## BaMnIrO6 [P312]
r2SCAN+U results
mean phonon frequency (Ba): 91 cm-1
mean phonon frequency (Mn): 324 cm-1
mean phonon frequency (Ir): 193 cm-1
mean phonon frequency (O): 447 cm-1